Computed values

- Ni4GeSi3 (R3): PET-OMat-S (machine-learned potential) unit cell volume (hexagonal axes) 284.9 Å³, number of formula units Z 3
- Cd3S2Se4Zn3 (P3m1, #156): Stillinger-Weber (force field) unit cell volume 290.0 Å³, number of atoms in the cell 12, volume per atom 24.16 Å³
- RhICl2 (C2/m): r2SCAN+rVV10 unit cell volume 405.8 Å³, number of atoms in the cell 16, volume per atom 25.36 Å³
- HgMg2STe3Zn (Cm, #8): DFT (PBEsol) unit cell volume 469.5 Å³, number of formula units Z 2
- B4Ru2Tc2Th (P-4, #81): r2SCAN meta-GGA unit cell volume 229.5 Å³, number of atoms in the cell 18, volume per atom 12.75 Å³
- In4Si6Te2TiZr3 (Pm, #6): r2SCAN+rVV10 unit cell volume 1012 Å³, number of formula units Z 3
- Ni4Ru5 (I4/mmm, #139): DFT (PBEsol) unit cell volume (Z = 2) 218.6 Å³
- AgMn4O8 (R-3m, #166): DFT (PBEsol) unit cell volume (hexagonal axes, 39 atoms) 472.5 Å³
- HgZnTe2 (P3m1): DFT (PBE) unit cell volume 132.7 Å³, number of atoms in the cell 4
- NbRhZn (I4mm): DFT (PBEsol) unit cell volume (6 atoms) 88.68 Å³
- LaPoF (P63/mmc): r2SCAN+rVV10 unit cell volume (6 atoms) 150.5 Å³
- IrOs2Rh2 (R-3m, #166): r2SCAN meta-GGA unit cell volume (hexagonal axes) 209.4 Å³, number of formula units Z 3